In2Al2AsN3 (space group P3m1); PET-OMAD-S (machine-learned potential); volume of the unit cell (8 atoms): 122.7 Å³
infinite-layer CaCuO2; DFT-PBEsol; volume of the conventional unit cell: 45.87 Å³; number of formula units Z: 1
Ag3AuIn8 (space group P422); SG4; unit cell volume: 259.8 Å³; number of formula units Z: 1
CuAuS (space group Cmcm); DFT (r2SCAN); unit cell volume (12 atoms): 247.1 Å³; volume per atom: 20.59 Å³
Sc2AlN3 (space group C2/m); DFT (LDA); unit cell volume (Z = 4): 241.7 Å³; volume per atom: 10.07 Å³
VCoGa2 (space group Pnma); DFT (r2SCAN); conventional cell volume: 223.0 Å³; number of formula units Z: 4
Sn2O3 (space group R3m); hybrid DFT (HSE06); unit-cell volume (hexagonal axes, Z = 3): 207.6 Å³
Ag2In3 (space group P4/mbm); DFT (r2SCAN); volume of the conventional unit cell (10 atoms): 227.9 Å³; volume per atom: 22.79 Å³